Computed values

| formula | space group | theory | result |
|---|---|---|---|
| Au | C2/m | PET-OMat-S (machine-learned potential) | unit cell volume 107.8 Å³; number of atoms in the cell 6 |
| Ga2 N3 Sc1 | P63mc | PBE | unit cell volume 152.6 Å³; number of atoms in the cell 12; volume per atom 12.71 Å³ |
| YInSe3 | Pnma | HSE06 | unit cell volume (Z = 4) 480.6 Å³; volume per atom 24.03 Å³ |
| K4AgCuSiF12 | Immm | r2SCAN+U+rVV10 | unit cell volume 554.8 Å³; number of formula units Z 2 |
| Au1 Bi2 Cs1 | P2/m | r2SCAN+rVV10 | unit cell volume 148.5 Å³; number of atoms in the cell 4 |
| B1 ZnO | - | LDA | unit cell volume 75.69 Å³; number of atoms in the cell 8 |
| K2 Mn1 O3 | Cmcm | r2SCAN | unit cell volume 361.9 Å³; number of formula units Z 4 |
| Al1 Bi4 Cs4 Ga1 | Pnma | r2SCAN | unit cell volume 1837 Å³; number of formula units Z 4; volume per atom 45.92 Å³ |